Calculated properties

orthorhombic Pt5 Rh6 Ta1 (Cmmm) by r2SCAN meta-GGA => ΔE_hull 26 meV atom⁻¹, energy of cohesion 6.03 eV per atom, N(E_F) 1.07 per eV per atom, γ_bare 30.4 mJ/(mol K²), ρ 16.79 g/cm3, formation enthalpy with spin-orbit coupling -0.286 eV per atom
orthorhombic C3 Cr1 Sc3 (Cmcm) by r2SCAN meta-GGA => ΔE_hull 20 meV atom⁻¹, energy of cohesion 6.01 eV per atom, N(E_F) 0.34 per eV per atom, γ_bare 5.60 mJ/(mol K²), ρ 3.95 g/cm3
AgAu7Zn2 (I4/mmm) by r2SCAN meta-GGA => ΔE_hull 41 meV atom⁻¹, energy of cohesion 3.07 eV per atom, N(E_F) 0.26 per eV per atom, γ_bare 6.1 mJ/(mol K²), ρ 14.84 g/cm3, formation enthalpy with spin-orbit coupling -0.096 eV per atom
orthorhombic Au1 Mg2 Zn3 (Fmmm) by r2SCAN meta-GGA => ΔE_hull 39 meV atom⁻¹, energy of cohesion 2.14 eV per atom, N(E_F) 0.24 per eV per atom, γ_bare 3.42 mJ/(mol K²), ρ 7.30 g/cm3, formation enthalpy with spin-orbit coupling -0.267 eV per atom